Calculated properties

formula	symmetry	functional	result
trigonal Ru₃As₂ (ruthenium arsenide)	No. 164	DFT-PBEsol	E_f -0.1 eV atom⁻¹
AgAlSiS4	I-4	DFT-PBEsol	low-frequency dielectric constant 8
cubic Eu-Pt-In compound EuPt₄In	No. 216	DFT-r2SCAN	dip position in the reflection spectrum 740 nm; R at the reflectance dip 50 %
monoclinic BaYFe₄O₇ (barium yttrium iron oxide)	No. 4	r²SCAN+U shifted to the HSE06 gap	calculated absorption onset relative to the band gap 0.02 eV; photon energy hν at the 10 per micron onset of direct absorption 3.68 eV; optical absorption coefficient for vertical transitions at a wavelength of 589 nm 0.00 per μm; η_max of an ideal 0.5 μm thick solar cell (direct transitions only) 13.9 %